Calculated properties

Task: estimate the r²SCAN+rVV10 result for VW4MnZn6Al12 in Pm.
Answer: cell volume 345.1 Å³ and number of atoms in the cell 24

Task: estimate the PBE+D3(BJ) result for platinum disulfide in P-3m1, No. 164.
Answer: unit cell volume (3 atoms) 51.75 Å³

Q: What does r²SCAN give for MgWAg2 in P4/nmm, No. 129?
A: The cell volume V (Z = 20) is 1373 Å³.

Task: estimate the HSE result for Pt2NiPdSi2 in P-4m2, No. 115.
Answer: unit cell volume (Z = 1) 80.75 Å³ and volume per atom 13.46 Å³

Task: estimate the PET-MAD-S 1.6 (machine-learned potential) result for Li2LaPd2 in Fmmm, No. 69.
Answer: unit cell volume (Z = 4) 388.3 Å³ and volume per atom 19.42 Å³

Q: What does PBE+D3(BJ) give for WSeTe in P-6m2, No. 187?
A: The volume of the unit cell (Z = 2) is 131.0 Å³ and the volume per atom is 21.84 Å³.

Q: What does r²SCAN give for La5Zn2Al in I4/mcm?
A: The conventional cell volume is 951.7 Å³ and the number of formula units Z is 4.

Task: estimate the r²SCAN result for ordered YAs0.25P0.5Sb0.25 in Cmmm, No. 65.
Answer: unit cell volume 401.7 Å³ and number of atoms in the cell 16